Calculated properties

r2SCAN run on Y3Pd3Al8 (No. 71) finished: volume of the conventional unit cell = 521.6 Å³, number of formula units Z = 2
r2SCAN run on IrSiTe (No. 14) finished: volume of the conventional unit cell = 233.5 Å³, number of atoms in the cell = 12
OFR2 run on Zr3N2 (No. 166) finished: volume of the conventional unit cell (hexagonal axes, Z = 3) = 215.3 Å³
r2SCAN run on Sr2Ca(BO3)2 (C2/m) finished: volume of the conventional unit cell (22 atoms) = 276.1 Å³
MACE-MPA-0 (machine-learned potential) run on TiCo2Ni (No. 65) finished: volume of the conventional unit cell (8 atoms) = 94.07 Å³
r2SCAN run on Pt4SiPb3 (No. 6) finished: volume of the conventional unit cell (8 atoms) = 165.9 Å³
PBEsol run on α-Sn2P2O7 (P21/c) finished: volume of the conventional unit cell (Z = 2) = 332.8 Å³, volume per atom = 15.13 Å³
r2SCAN run on TiRh4Zn2Si (No. 123) finished: volume of the conventional unit cell (Z = 1) = 106.3 Å³
PET-OMAD-S (machine-learned potential) run on Sr6ZrO8 (No. 225) finished: volume of the conventional unit cell = 1022 Å³, number of atoms in the cell = 60
PBEsol run on Co4AgAl5 (No. 123) finished: volume of the conventional unit cell = 121.9 Å³, number of formula units Z = 1
r2SCAN run on InAlBi2 (No. 122) finished: volume of the conventional unit cell = 563.5 Å³, number of formula units Z = 4
r2SCAN+D3 run on La2S3 (Pnma) finished: volume of the conventional unit cell (20 atoms) = 497.4 Å³, volume per atom = 24.87 Å³